First-principles data

| formula | symmetry | theory | result |
|---|---|---|---|
| Zr2Ni5Ir | Pbam | DFT-r2SCAN | ε′(633 nm) 16; imaginary part of the relative permittivity at 633 nm 43 |
| BaCaAsI | R3m | r2SCAN+rVV10 | I 5p electron count per atom (filled states) 5.7; normalized first moment of the occupied I 5p projected density of states about the VBM -3.51 eV |